Calculations on Sr$_4$Cr$_5$O$_9$ [Cmmm] with r2SCAN yield a conventional cell volume (36 atoms) of 487.1 Å³.
With SevenNet-0 (machine-learned potential), we obtain for NbWCo$_4$ [F$\bar{4}$3m] a conventional cell volume (24 atoms) of 299.2 Å³ and a volume per atom of 12.47 Å³.